DFT (r2SCAN) predicts that cubic perovskite BaNbO3 has an unscreened plasma frequency of 4.7 eV, a root mean square electron velocity on the Fermi surface of 0.68 ×10⁶ m/s, an ω_log of 38 meV, a ħω̄_2 of 48 meV, a product λ⟨ω²⟩ of electron-phonon coupling strength and mean-square phonon energy of 470 meV² and a phonon energy at which the cumulative electron-phonon coupling λ(ω) reaches half its total of 46 meV. DFT (r2SCAN) gives TiP-type zirconium monoarsenide an unscreened plasma frequency of 2.9 eV, a root mean square electron velocity on the Fermi surface of 0.44 ×10⁶ m/s, an electronic density of states N(EF) for both spin directions of 0.36 per eV per atom, an electron-phonon coupling strength of 0.25, an electron–phonon transport coupling constant λtr of 0.30 and a λtr-weighted median phonon energy of 18 meV.